DFT results

crystal	space group	case	theory	remark	result
intermetallic Ta2Nb9	#12	uniaxial [001] strain of +4.5%	DFT (r2SCAN)	-	calculated band-gap energy 0.00 eV
Hf0.5Si0.4Nb0.1O2.05 glass	-	-	r2SCAN+rVV10	a learned potential made the glass	harmonic phonon specific heat at 500 K 0.453 J/(g K); harmonic phonon specific heat at 600 K 0.474 J/(g K)
BaEr2NiO5 (barium erbium nickel oxide)	#71	-	r2SCAN+U	-	electron effective mass along [001] 0.56 m_0; effective electron mass in the a direction 0.81 m_0; electron effective mass along the b axis 0.99 m_0
intermetallic La3Pd4Ga7	#12	-	DFT (r2SCAN)	-	spectral extent of optical hyperbolicity 0.00 eV; average imaginary part of the interband relative permittivity (800–2500 nm) 50